r2SCAN+rVV10 run on Li2HgI4 [I-42m] finished: cell volume per atom = 35.5 Å3/atom
DFT-r2SCAN run on Fe2CuGe2 [Pmma], (100) surface, ending in FeGe2 over FeCu and, on the other side, ending in FeCu over FeGe2 finished: mean surface energy γ = 1.57 J/m^2, mean tensile surface stress τ (in-plane average) = 0.3 N/m
r2SCAN+rVV10 run on Ba6As3Br2Cl [P-3m1] finished: formation energy relative to the convex hull = 0.0 meV/atom, atomization energy per atom = 4.17 eV per atom, density ρ = 4.61 g/cm³
DFT-r2SCAN run on IrAlSi [Amm2] finished: calculated Eg = 0.00 eV
DFT-r2SCAN run on TiAuIn [F-43m], T = 600 K finished: frequency below which phonons contribute 50% of κL in 100 nm grains = 57 1/cm, frequency below which phonons contribute 90% of κL in 100 nm grains = 127 1/cm
r2SCAN+U+rVV10 run on NaCu2HgCl6 [C2/c] finished: Cu 3d orbital occupancy per atom = 9.6, occupied Cu 3d band center relative to the Fermi level = -2.50 eV, Hg 5d orbital occupancy per atom = 9.9, occupied Hg 5d band center relative to the Fermi level = -6.17 eV, Cl 3p orbital occupancy per atom = 5.6, occupied Cl 3p band center relative to the Fermi level = -2.77 eV
DFT-PBEsol run on InAl3P2As2 [Amm2], uniaxial strain ∥ [100]: +1.2% finished: strain energy Es = 1.030 meV/atom, applied uniaxial stress (σ > 0 for tension) = 1.214 GPa
r2SCAN+rVV10 run on Rb2LuScS4 [P-3m1] finished: distance between the nearest scandium and sulfur atoms = 2.63 angstrom, distance between the nearest lutetium and sulfur atoms = 2.68 angstrom, distance between the nearest rubidium and sulfur atoms = 3.26 angstrom